According to r²SCAN+U, BiCdFeO6Sr (space group #4) has a total magnetic moment per atom of 0.00 μ_B/atom.

At the DFT-r2SCAN level, Fe11VY (space group #44) shows a total magnetic moment per atom of 1.92 μ_B/atom.

At the DFT-r2SCAN level, NiPu (space group #63) shows a total magnetic moment per atom of 2.77 μ_B/atom.

According to DFT-r2SCAN, ordered V3Al0.5Ga0.5 (space group #115) has a total magnetic moment per atom of 0.38 μ_B/atom.